Simulation summary

α-SrSiO₃ [C2/c, monoclinic] by GGA-PBEsol (remark: without LO-TO splitting) -> highest zone-center phonon 1122 cm⁻¹
Au3 S3 Sb1 [R3c, rhombohedral], P atom occupying a S lattice site by r2SCAN with HSE06 band edges -> transition level above valence band (+1/0) 0.44 eV, transition level below conduction band (+1/0) 1.57 eV, transition level above valence band (0/-1) 1.02 eV, transition level below conduction band (0/-1) 0.99 eV
KBeP (potassium beryllium phosphide) [P6̄m2, hexagonal] by r²SCAN -> volume 20.8 Å³ per atom
Ge1 Li4 O4 [Cmcm, orthorhombic], Li vacancy, Wyckoff position 8g (0.15, 0.27, 0.25) by r2SCAN with HSE06 band edges (remark: further charges may be stable) -> unpaired electrons (charge 0) 1, unpaired electrons (charge -1) 0.00
Ca-Ir-Ga compound Ca₂Ir₅Ga₄ [Fmmm, orthorhombic] by r²SCAN -> elastic constant (C44) 47.5 GPa, elastic constant (C55) 60.6 GPa, elastic constant (C66) 46.0 GPa
In1 Sb2 Te1 [P4/mmm, tetragonal] by r2SCAN+rVV10 (remark: metallic, and in good metals electrons carry most of the heat) -> bulk over shear modulus 2.24, longitudinal sound speed 3.63 km/s, transverse sound speed 1.92 km/s, mean sound speed 2.14 km/s, Debye temperature 207 K, minimum lattice thermal conductivity 0.44 W/(m K)
Cr3B4 [Immm] by r²SCAN -> unscreened plasma energy of free electrons 2.87 eV, sunlight absorbed by an opaque piece 42 %, daylight through a 10 nm film 22 %, mean interband ε2 from 800 to 2500 nm 45
Ga2Sn3 [I4/mmm] by r²SCAN -> states at Fermi level with spin-orbit coupling 0.46 per eV per atom
RbBaP (rubidium barium phosphide) [P6₃/mmc, hexagonal] by HSE -> calculated band gap 1.31 eV
Lu1 Mo1 Na2 O8 P1 [Ibca, orthorhombic], Na vacancy by r2SCAN with HSE06 band edges -> unpaired electrons (charge +2) 1, unpaired electrons (charge +1) 0.00, unpaired electrons (charge 0) 1, unpaired electrons (charge -1) 0.00
Li₄Pa₃PuS₈ (lithium protactinium plutonium sulfide) [R3̄m, rhombohedral] by r²SCAN -> magnetic moment 0.00 μB per atom
Zr-Rh-Pt-In compound ZrRhPtIn [I4̄m2, tetragonal] by r²SCAN -> reflectance (450 nm) 50 %, reflectance (550 nm) 56 %, reflectance (633 nm) 53 %, reflectance (650 nm) 53 %
CaCd₂Al₂Se₆ (calcium cadmium aluminum selenide) [P1, triclinic] by r²SCAN -> lowest optical phonon at the zone centre (negative if imaginary) 39.95 cm⁻¹, mean electronic relative permittivity 5.154, long-wavelength refractive index (mean over directions) 2.270
W2Ir9Pd [P4/mmm] by r²SCAN -> states at Fermi level with spin-orbit coupling 0.56 per eV per atom
Sr9As4S15 [R3m] by r2SCAN+rVV10 -> electron mass (in the ab plane) 1.2 m_e, electron mass (along c) 0.76 m_e
ScWN₃ (scandium tungsten nitride) [P2₁/m, monoclinic], (001)-oriented surface, outermost layer N, subsurface W, from the bulk band edges by HSE -> surface electron affinity 4.12 eV
NaEuRhH₆ (sodium europium rhodium hydride) [F4̄3m, cubic] by r²SCAN -> magnetisation 0.83 T, spin polarisation at Fermi level 87 %
Ru₃IrO₈ (ruthenium iridium oxide) [Immm, orthorhombic] by r²SCAN -> elastic constant (C44) 29.3 GPa, elastic constant (C55) 120 GPa, elastic constant (C66) 125 GPa
Mg1 O8 P2 Sr1 V1 [P1̄, triclinic] by r2SCAN+U -> rms displacement along one axis at 298 K (Sr) 0.090 Å, rms displacement along one axis at 298 K (Mg) 0.093 Å, rms displacement along one axis at 298 K (V) 0.074 Å, rms displacement along one axis at 298 K (P) 0.072 Å, rms displacement along one axis at 298 K (O) 0.093 Å
Ga1 Ge1 H1 Sr1 [P3m1, trigonal], electron carriers by r2SCAN + SOC (remark: The undoped crystal's own electrons and holes change the coefficient by 10 μV/K or more up to 10¹⁸ per cm³ at 900 K, and the second set's often at heavier doping and lower temperature too. Those values hang on the gap, and on giving electrons and holes the same relaxation time. r2SCAN usually makes a gap too narrow. HSE06 gives these bands a gap of 0.97 eV) -> Seebeck coefficient at 600 K (doping 1e+18 per cm³) -592 μV/K, Seebeck coefficient at 600 K (doping 1e+19 per cm³) -395 μV/K, Seebeck coefficient at 600 K (doping 1e+20 per cm³) -204 μV/K, Seebeck coefficient at 600 K (doping 1e+21 per cm³) -67 μV/K
AgIrTe₂ (silver iridium telluride) [R3̄m, rhombohedral] by HSE -> calculated least direct gap 1.67 eV, calculated band gap with spin-orbit coupling 0.33 eV, calculated least direct gap with spin-orbit coupling 1.47 eV
Ca3 I3 P1 [I4₁32, cubic] by r2SCAN+rVV10 -> electron density of states mass 0.99 m_e, effective density of conduction states at 300 K 2.5e+19 per cm³, distance to the next conduction band 0.00 eV, hole mass 11 m_e, hole density of states mass 8.7 m_e, effective density of valence states at 300 K 6.4e+20 per cm³
Ga2 Se2 Te1 [I4₁md, tetragonal] by ensemble Monte Carlo (on r2SCAN's valleys corrected by HSE06) -> drift velocity of electrons at 100 kV/cm 0.54 10⁷ cm/s
Nb4SnC2 [Cmcm] by r²SCAN -> mean ε2 of the transitions between bands from 800 to 2500 nm 44.9, mean absorption of a small sphere in water from 700 to 1350 nm 4.5 μm² per μm³, mean absorption of a small sphere in water from 400 to 700 nm 13.8 μm² per μm³
amorphous Ge30Sb16Te48Se6 by r2SCAN+rVV10 (remark: a learned potential made the glass) -> density 5.58 g/cm³
LiFeF₅ (lithium iron fluoride) [C2/c, monoclinic] by r2SCAN+U -> calculated least direct gap 1.73 eV
Co-Cu-Ga compound Co₅CuGa₄ [P4/mmm, tetragonal], (110)-oriented surface, 8.0 Å thin film by r2SCAN+rVV10 -> magnetic moment 0.69 μB per atom
Sc-Bi compound Sc₄Bi₃ [I4̄3d, cubic] by r2SCAN+rVV10, quasi-harmonic to first order -> thermal pressure coefficient at 300 K by r2SCAN 2.88 MPa/K, mean Grüneisen parameter at 300 K by r2SCAN with dispersion forces 1.78, mean linear thermal expansion at 300 K by r2SCAN with dispersion forces 14.2 10⁻⁶/K
CaCo₂Ga₂B (calcium cobalt gallium boride) [P4/mmm, tetragonal] by r²SCAN -> interband ε2 (3 eV) 14, interband ε2 (5 eV) 9.7
a-Ge₄₄Te₁₈Se₃₈ (at.%) by r2SCAN+rVV10 (remark: a learned potential made the glass) -> density 4.89 g/cm³
La3 N3 P2 Pt2 [I4/mmm, tetragonal], cell parameters taken from La₃Ni₂N₃P₂ by vdW-DF2 -> density of states within about 0.2 eV of the Fermi level 0.334 states/eV per atom
O5 Se1 Ta1 [P1, triclinic] by r²SCAN -> elastic constant (C44) 70.7 GPa, elastic constant (C55) 15.1 GPa, elastic constant (C66) 9.1 GPa, elastic constant (C14) -6.3 GPa, elastic constant (C15) -3.6 GPa, elastic constant (C16) 3.8 GPa